Computed values

Compound, Symmetry, Theory, Energy above the convex hull [meV atom⁻¹], Atomisation energy per atom [eV per atom], Density of states at the Fermi level [per eV per atom], Unrenormalised electronic heat capacity coefficient [mJ/(mol K²)], Crystal density [g/cc]
Mg₃Rh, Pmmn, r2SCAN, 36, 2.95, 0.40, 3.76, 4.21